First-principles data

compound; space group; functional; remark; result; measured
SrCa4Pt2; P21/m, monoclinic; r²SCAN; -; "distance to the convex hull 64 meV atom⁻¹; atomisation energy per atom 3.73 eV atom⁻¹; DOS at EF 0.42 per eV per atom; bare electronic specific heat coefficient γ 6.93 mJ/(mol K²); volumetric mass density 5.01 g/cc; ΔHf (incl. SOC) -0.629 eV atom⁻¹"; -
NdSb2; Cmce, orthorhombic; r2SCAN+rVV10; 4f levels left out; "distance to the convex hull 2 meV atom⁻¹; DOS at EF 0.25 per eV per atom; bare electronic specific heat coefficient γ 1.77 mJ/(mol K²); volumetric mass density 7.34 g/cc; ΔHf (incl. SOC) -0.974 eV atom⁻¹"; -
Y6InP2S3; C2/m, monoclinic; r²SCAN; -; "distance to the convex hull 81 meV atom⁻¹; atomisation energy per atom 5.40 eV atom⁻¹; DOS at EF 0.29 per eV per atom; bare electronic specific heat coefficient γ 8.2 mJ/(mol K²); volumetric mass density 4.80 g/cc"; -
CrMnCo4; C2/m, monoclinic; r²SCAN; -; "distance to the convex hull 159 meV atom⁻¹; atomisation energy per atom 4.19 eV atom⁻¹; DOS at EF 0.59 per eV per atom; bare electronic specific heat coefficient γ 8.28 mJ/(mol K²); volumetric mass density 8.13 g/cc"; -
BaTe5; Cmmm, orthorhombic; r2SCAN+rVV10; -; "distance to the convex hull 112 meV atom⁻¹; atomisation energy per atom 3.07 eV atom⁻¹; DOS at EF 0.48 per eV per atom; bare electronic specific heat coefficient γ 6.72 mJ/(mol K²); volumetric mass density 6.43 g/cc; ΔHf (incl. SOC) -0.610 eV atom⁻¹"; -
ReIr3; P63/mmc, hexagonal; r²SCAN; -; "distance to the convex hull 53 meV atom⁻¹; atomisation energy per atom 7.37 eV atom⁻¹; DOS at EF 0.85 per eV per atom; bare electronic specific heat coefficient γ 8.00 mJ/(mol K²); volumetric mass density 22.22 g/cc; ΔHf (incl. SOC) -0.132 eV atom⁻¹"; -
Sr2IrRhO8; C2, monoclinic; PBEsol+DMFT; -; electronic heat capacity coefficient 13.72 mJ/(mol K²); -
doubly substituted Ag9In4 (Ag → Zn at 7 of 36 Ag sites, In → Bi at 2 of 16 In sites); -; r²SCAN; it fails the test of stability; "relative formation volume ΔVf/V_elements -5.36 %; formation energy -0.0082 eV/atom; energy relative to competing phases 0.0407 eV/atom"; -
Ti5Pd4Cu; Pmmm, orthorhombic; r²SCAN; -; "distance to the convex hull 49 meV atom⁻¹; atomisation energy per atom 4.82 eV atom⁻¹; DOS at EF 0.78 per eV per atom; bare electronic specific heat coefficient γ 18.5 mJ/(mol K²); volumetric mass density 7.98 g/cc"; -
SnSe2; I-42d, tetragonal; r2SCAN+rVV10; -; "vibrational entropy S_vib at T = 50 K 25.8 J/(mol K); vibrational entropy S_vib at T = 100 K 56.1 J/(mol K); vibrational entropy S_vib at T = 200 K 98.7 J/(mol K); vibrational entropy S_vib at T = 298 K 126.6 J/(mol K); vibrational entropy S_vib at T = 600 K 177.6 J/(mol K); vibrational entropy S_vib at T = 1000 K 215.4 J/(mol K)"; SnSe2 (P-3m1): standard entropy 118 J/(mol K) (298 K)
Ti3WAl2; P4/mmm; r²SCAN; -; "distance to the convex hull 21 meV atom⁻¹; atomisation energy per atom 5.19 eV atom⁻¹; DOS at EF 0.47 per eV per atom; bare electronic specific heat coefficient γ 6.66 mJ/(mol K²); volumetric mass density 6.56 g/cc; ΔHf (incl. SOC) -0.316 eV atom⁻¹"; -
K2NiF4-type Ba2RuO4; I4/mmm; r²SCAN; -; "distance to the convex hull 0.0 meV atom⁻¹; atomisation energy per atom 5.40 eV atom⁻¹; DOS at EF 0.29 per eV per atom; bare electronic specific heat coefficient γ 4.76 mJ/(mol K²); volumetric mass density 6.81 g/cc"; -
Nb7B6C3; Cmmm; r²SCAN; -; "distance to the convex hull 0.0 meV atom⁻¹; atomisation energy per atom 7.33 eV atom⁻¹; DOS at EF 0.18 per eV per atom; bare electronic specific heat coefficient γ 6.7 mJ/(mol K²); volumetric mass density 7.39 g/cc"; -
Y5Si4; Pnma, orthorhombic; r²SCAN; -; "distance to the convex hull 12 meV atom⁻¹; atomisation energy per atom 5.20 eV atom⁻¹; DOS at EF 0.70 per eV per atom; bare electronic specific heat coefficient γ 14.76 mJ/(mol K²); volumetric mass density 4.40 g/cc"; Y5Si4 (phase not stated): density 4.51 g/cm³ (X-ray)
BaZn3Sn3; R-3m, rhombohedral; r²SCAN; -; "distance to the convex hull 125 meV atom⁻¹; atomisation energy per atom 2.54 eV atom⁻¹; DOS at EF 0.37 per eV per atom; bare electronic specific heat coefficient γ 6.09 mJ/(mol K²); volumetric mass density 6.24 g/cc; ΔHf (incl. SOC) -0.219 eV atom⁻¹"; -
NiCo(TeO3)2; C2, monoclinic; r2SCAN+U; -; "vibrational entropy S_vib at T = 50 K 24 J/(mol K); vibrational entropy S_vib at T = 100 K 71 J/(mol K); vibrational entropy S_vib at T = 200 K 159 J/(mol K); vibrational entropy S_vib at T = 298 K 230 J/(mol K); vibrational entropy S_vib at T = 600 K 382 J/(mol K); vibrational entropy S_vib at T = 1000 K 504 J/(mol K)"; -